Calculated properties

crystal & symmetry & theory & remark & result \\
\hline
Cd5Hg9S16Te4Zn6 & P-4 & r²SCAN+rVV10 & - & unit-cell volume 994.4 Å³; number of atoms in the cell 40; volume per atom 24.86 Å³ \\
CaCuSe2 & P4/mmm & WC & - & volume of the unit cell 88.57 Å³; number of formula units Z 1 \\
C2ClY3 & P-3m1 & r²SCAN & - & conventional cell volume (Z = 1) 113.0 Å³ \\
V3Nb3Pt2 & R32 & r²SCAN & - & unit cell volume (hexagonal axes, 24 atoms) 373.1 Å³ \\
AgI & Cmme & optB88-vdW & doubtful: it relaxed to a cell whose proportions differ from the given one's by over 8% & volume of the unit cell (8 atoms) 293.5 Å³; volume per atom 36.68 Å³ \\
IrRh3 & Pmmm & PET-OMAD-S (machine-learned potential) & - & conventional cell volume 54.50 Å³; number of formula units Z 1 \\
Ba8S16SiTi3 & Pm & r²SCAN & - & cell volume 791.0 Å³; number of formula units Z 1 \\
Ga2PAs & P3m1 & PET-OMat-S (machine-learned potential) & - & unit cell volume 89.25 Å³; number of formula units Z 1 \\
AlC2SnV4 & P-6m2 & r²SCAN & - & conventional cell volume 100.7 Å³; number of formula units Z 1 \\
RuYZn & P-6m2 & vdW-DF2 & - & conventional cell volume 62.39 Å³; number of atoms in the cell 3; volume per atom 20.80 Å³ \\
Co3Fe2Pt5 & P4/mmm & r²SCAN & - & volume of the conventional unit cell 135.6 Å³; number of formula units Z 1; volume per atom 13.56 Å³ \\
CrZn6 & Fm-3m & r²SCAN & - & unit-cell volume 427.8 Å³; number of atoms in the cell 28 \\